Calculated properties

## YNbC2 (R-3m)
r²SCAN results
energy above hull: 19 meV/atom
cohesive energy: 7.00 eV/atom
states at Fermi level: 0.15 per eV per atom
unenhanced Sommerfeld coefficient: 1.44 mJ/(mol K²)
density: 6.45 g/cm³

## NaSrYH6 (P3)
r2SCAN, harmonic, at constant volume results
harmonic heat capacity at 298 K by r2SCAN: 112.5 J/(mol K)

## TiRhGe (Ima2)
r²SCAN results
energy above hull: 0.0 meV/atom
cohesive energy: 5.50 eV/atom
states at Fermi level: 0.66 per eV per atom
unenhanced Sommerfeld coefficient: 4.65 mJ/(mol K²)
density: 8.28 g/cm³

## TiTa4Mo (F-43m)
PBEsol+DMFT results
electronic heat capacity coefficient γ: 24.024 mJ/(mol K²)

## Ca2V2O7(O2) (C2/c)
r²SCAN results
vibrational entropy (50 K): 35 J/(mol K)
vibrational entropy (100 K): 100 J/(mol K)
vibrational entropy (200 K): 217 J/(mol K)
vibrational entropy (298 K): 308 J/(mol K)
vibrational entropy (600 K): 497 J/(mol K)
vibrational entropy (1000 K): 653 J/(mol K)

## a-Fe0.46Co0.38B0.16
r²SCAN results
remark: a learned potential made the glass
vibrational entropy at 300 K: 3.09 k_B per atom
zero-point energy: 47.1 meV/atom

## TaFe4Hg (F-43m)
PBEsol+DMFT results
electronic heat capacity coefficient γ: 87.42 mJ/(mol K²)

## Sr2CuZnO4 (P4/mmm)
PBEsol+DMFT results
electronic heat capacity coefficient γ: 13.520 mJ/(mol K²)

## NiGa2S4 (C2)
r²SCAN results
isochoric heat capacity (50 K): 37.8 J/(mol K)
isochoric heat capacity (100 K): 84.0 J/(mol K)
isochoric heat capacity (200 K): 136.5 J/(mol K)
isochoric heat capacity (298 K): 155.4 J/(mol K)
isochoric heat capacity (600 K): 169.4 J/(mol K)
isochoric heat capacity (1000 K): 172.9 J/(mol K)

## Sc2NiPt2Zn (Ibam)
r²SCAN results
energy above hull: 77 meV/atom
cohesive energy: 5.14 eV/atom
states at Fermi level: 0.37 per eV per atom
unenhanced Sommerfeld coefficient: 5.16 mJ/(mol K²)
density: 10.03 g/cm³
formation energy with spin-orbit coupling: -0.873 eV/atom

## HgGeS (P3m1)
r2SCAN+rVV10 results
isochoric heat capacity (50 K): 39.0 J/(mol K)
isochoric heat capacity (100 K): 53.1 J/(mol K)
isochoric heat capacity (200 K): 66.3 J/(mol K)
isochoric heat capacity (298 K): 70.5 J/(mol K)
isochoric heat capacity (600 K): 73.8 J/(mol K)
isochoric heat capacity (1000 K): 74.4 J/(mol K)

## Rh3Zn2Ge (P-3m1)
r²SCAN results
energy above hull: 0.0 meV/atom
cohesive energy: 4.43 eV/atom
states at Fermi level: 0.22 per eV per atom
unenhanced Sommerfeld coefficient: 3.12 mJ/(mol K²)
density: 10.62 g/cm³